Simulation summary

At the r2SCAN+rVV10 level, MnTa3Te8 (space group R3m) shows an energy of formation of -0.4 eV/atom.

According to r2SCAN, the (011) face of Hf3Ni4Ge4 (space group Immm, no. 71) (remark: on (011), with the saddle 0.38 eV below the gas) has a barrier to splitting gaseous NH3 in r2SCAN of 0.00 eV.